Simulation summary

RhPtAl₂ [I4/mmm] / r²SCAN / ΔE_hull: 59 meV/atom / cohesion energy: 5.66 eV per atom / D(E_F): 0.24 per eV per atom / γ_bare: 2.28 mJ/(mol K²) / mass density: 10.6 g cm⁻³ / formation energy per atom including spin-orbit coupling: -1.065 eV per atom
SrPt2GaSn [P21/m] / r²SCAN / ΔE_hull: 24 meV/atom / cohesion energy: 4.73 eV per atom / D(E_F): 0.55 per eV per atom / γ_bare: 6.45 mJ/(mol K²) / mass density: 10.2 g cm⁻³ / formation energy per atom including spin-orbit coupling: -0.845 eV per atom
Mn₃Sn [Pmmn] / r²SCAN / ΔE_hull: 12 meV/atom / cohesion energy: 3.28 eV per atom / D(E_F): 0.70 per eV per atom / γ_bare: 6.64 mJ/(mol K²) / mass density: 7.25 g cm⁻³ / formation energy per atom including spin-orbit coupling: -0.043 eV per atom; vs experiment: Mn3Sn (P63/mmc): Sommerfeld coefficient 32.48 mJ/(mol K²) (single crystal, fit over 2-15 K, low-temperature specific heat)
Fr2RbZnF6 [Fm-3m] / r²SCAN / ΔE_hull: 0.0 meV/atom / D(E_F): 0.72 per eV per atom / γ_bare: 16.9 mJ/(mol K²) / mass density: 5.95 g cm⁻³ / formation energy per atom including spin-orbit coupling: -2.598 eV per atom
Cs₂AgU₃Se₈ [Cm] / r2SCAN+rVV10 / ΔE_hull: 76 meV/atom / cohesion energy: 4.51 eV per atom / D(E_F): 0.13 per eV per atom / γ_bare: 4.5 mJ/(mol K²) / mass density: 5.72 g cm⁻³ / formation energy per atom including spin-orbit coupling: -1.352 eV per atom
Y₆SbTe₃S₂ [C2/m] / r2SCAN+rVV10 / ΔE_hull: 53 meV/atom / cohesion energy: 5.32 eV per atom / D(E_F): 0.40 per eV per atom / γ_bare: 11.3 mJ/(mol K²) / mass density: 5.80 g cm⁻³ / formation energy per atom including spin-orbit coupling: -1.773 eV per atom
LaNiSb [I4₁md] / r²SCAN / ΔE_hull: 70 meV/atom / cohesion energy: 4.66 eV per atom / D(E_F): 0.55 per eV per atom / γ_bare: 3.90 mJ/(mol K²) / mass density: 7.40 g cm⁻³ / formation energy per atom including spin-orbit coupling: -0.954 eV per atom
CoNi3 [P4/mmm] / r²SCAN / ΔE_hull: 11 meV/atom / cohesion energy: 4.67 eV per atom / D(E_F): 1.14 per eV per atom / γ_bare: 10.80 mJ/(mol K²) / mass density: 9.25 g cm⁻³
Ca₄Te₃ [R3̄m] / r2SCAN+rVV10 / ΔE_hull: 70 meV/atom / cohesion energy: 3.92 eV per atom / D(E_F): 0.14 per eV per atom / γ_bare: 2.31 mJ/(mol K²) / mass density: 3.73 g cm⁻³ / formation energy per atom including spin-orbit coupling: -1.574 eV per atom
Rh₂GeAs [P2₁/m] / r²SCAN / ΔE_hull: 9 meV/atom / cohesion energy: 5.00 eV per atom / D(E_F): 0.17 per eV per atom / γ_bare: 1.60 mJ/(mol K²) / mass density: 9.56 g cm⁻³
SrAlGe₃ [I4mm] / r²SCAN / ΔE_hull: 133 meV/atom / cohesion energy: 3.69 eV per atom / D(E_F): 0.28 per eV per atom / γ_bare: 3.25 mJ/(mol K²) / mass density: 4.99 g cm⁻³
ScZr₂Rh [I4/mmm] / r²SCAN / ΔE_hull: 96 meV/atom / cohesion energy: 5.65 eV per atom / D(E_F): 1.17 per eV per atom / γ_bare: 11.00 mJ/(mol K²) / mass density: 6.80 g cm⁻³
NiPt₆Zn [P4/mmm] / r²SCAN / ΔE_hull: 12 meV/atom / cohesion energy: 5.25 eV per atom / D(E_F): 1.10 per eV per atom / γ_bare: 20.72 mJ/(mol K²) / mass density: 18.49 g cm⁻³ / formation energy per atom including spin-orbit coupling: -0.210 eV per atom
LiLa₂Ge₄Si₂ [Cmmm] / r²SCAN / ΔE_hull: 185 meV/atom / cohesion energy: 4.23 eV per atom / D(E_F): 0.27 per eV per atom / γ_bare: 5.76 mJ/(mol K²) / mass density: 5.44 g cm⁻³
MnFe₃ [I4/mmm] / r²SCAN / ΔE_hull: 106 meV/atom / cohesion energy: 4.20 eV per atom / D(E_F): 0.43 per eV per atom / γ_bare: 4.04 mJ/(mol K²) / mass density: 7.52 g cm⁻³
SrFe₂Al₉ [P6/mmm] / r²SCAN / ΔE_hull: 0.0 meV/atom / cohesion energy: 3.87 eV per atom / D(E_F): 0.39 per eV per atom / γ_bare: 11.0 mJ/(mol K²) / mass density: 3.46 g cm⁻³
LiPaAsO [P4/nmm] / r²SCAN / ΔE_hull: 0.0 meV/atom / cohesion energy: 5.50 eV per atom / D(E_F): 0.30 per eV per atom / γ_bare: 2.84 mJ/(mol K²) / mass density: 8.18 g cm⁻³ / formation energy per atom including spin-orbit coupling: -2.096 eV per atom
Co3Ni5 [P2/m] / r²SCAN / ΔE_hull: 17 meV/atom / cohesion energy: 4.68 eV per atom / D(E_F): 0.89 per eV per atom / γ_bare: 16.72 mJ/(mol K²) / mass density: 9.22 g cm⁻³
Y₂NiRhAl [Imm2] / r²SCAN / ΔE_hull: 5 meV/atom / cohesion energy: 5.11 eV per atom / D(E_F): 0.76 per eV per atom / γ_bare: 9.00 mJ/(mol K²) / mass density: 6.28 g cm⁻³
Hf₂MoCu [P4/mmm] / r²SCAN / ΔE_hull: 42 meV/atom / cohesion energy: 5.68 eV per atom / D(E_F): 0.84 per eV per atom / γ_bare: 7.88 mJ/(mol K²) / mass density: 12.23 g cm⁻³ / formation energy per atom including spin-orbit coupling: -0.126 eV per atom
BiCu₃S₄ [I4̄2m] / r²SCAN / ΔE_hull: 35 meV/atom / cohesion energy: 3.52 eV per atom / D(E_F): 0.57 per eV per atom / γ_bare: 10.72 mJ/(mol K²) / mass density: 5.42 g cm⁻³ / formation energy per atom including spin-orbit coupling: -0.261 eV per atom
La₈CuAg₂ [C2/m] / r²SCAN / ΔE_hull: 12 meV/atom / cohesion energy: 3.85 eV per atom / D(E_F): 0.91 per eV per atom / γ_bare: 23.8 mJ/(mol K²) / mass density: 6.79 g cm⁻³
HfPdAuZn [F4̄3m] / r²SCAN / ΔE_hull: 78 meV/atom / cohesion energy: 4.40 eV per atom / D(E_F): 0.49 per eV per atom / γ_bare: 4.60 mJ/(mol K²) / mass density: 13.57 g cm⁻³ / formation energy per atom including spin-orbit coupling: -0.574 eV per atom
Sc₂Ir₃Ge [R3̄m] / r²SCAN / ΔE_hull: 78 meV/atom / cohesion energy: 6.43 eV per atom / D(E_F): 0.61 per eV per atom / γ_bare: 8.64 mJ/(mol K²) / mass density: 12.48 g cm⁻³ / formation energy per atom including spin-orbit coupling: -0.879 eV per atom
Mg₂Ir₄In₂B [I4/mmm] / r²SCAN / ΔE_hull: 39 meV/atom / cohesion energy: 5.15 eV per atom / D(E_F): 0.25 per eV per atom / γ_bare: 5.31 mJ/(mol K²) / mass density: 12.83 g cm⁻³ / formation energy per atom including spin-orbit coupling: -0.367 eV per atom
Pd₆Au₅In [Immm] / r²SCAN / ΔE_hull: 1 meV/atom / cohesion energy: 3.92 eV per atom / D(E_F): 0.28 per eV per atom / γ_bare: 8.0 mJ/(mol K²) / mass density: 14.7 g cm⁻³ / formation energy per atom including spin-orbit coupling: -0.248 eV per atom
SrCaAu₂Sb₂ [P3̄m1] / r2SCAN+rVV10 / ΔE_hull: 2 meV/atom / cohesion energy: 3.85 eV per atom / D(E_F): 0.04 per eV per atom / γ_bare: 0.54 mJ/(mol K²) / mass density: 8.04 g cm⁻³ / formation energy per atom including spin-orbit coupling: -0.958 eV per atom
La₃SbN [P6₃/mmc] / r2SCAN+rVV10 / ΔE_hull: 20 meV/atom / cohesion energy: 5.33 eV per atom / D(E_F): 0.60 per eV per atom / γ_bare: 7.05 mJ/(mol K²) / mass density: 7.13 g cm⁻³ / formation energy per atom including spin-orbit coupling: -1.279 eV per atom
SrScIn₂ [P4/mmm] / r²SCAN / ΔE_hull: 197 meV/atom / cohesion energy: 3.02 eV per atom / D(E_F): 0.38 per eV per atom / γ_bare: 3.56 mJ/(mol K²) / mass density: 5.54 g cm⁻³
La₃Ir₂Zn₃ [Cmcm] / r²SCAN / ΔE_hull: 25 meV/atom / cohesion energy: 4.39 eV per atom / D(E_F): 0.70 per eV per atom / γ_bare: 13.12 mJ/(mol K²) / mass density: 9.12 g cm⁻³ / formation energy per atom including spin-orbit coupling: -0.576 eV per atom
Ti3Ge [Pm-3m] / r²SCAN / ΔE_hull: 89 meV/atom / cohesion energy: 4.90 eV per atom / D(E_F): 0.84 per eV per atom / γ_bare: 7.92 mJ/(mol K²) / mass density: 5.62 g cm⁻³
VMnFe₁₄ [Cmmm] / r²SCAN / ΔE_hull: 32 meV/atom / cohesion energy: 4.58 eV per atom / D(E_F): 0.64 per eV per atom / γ_bare: 24.2 mJ/(mol K²) / mass density: 7.71 g cm⁻³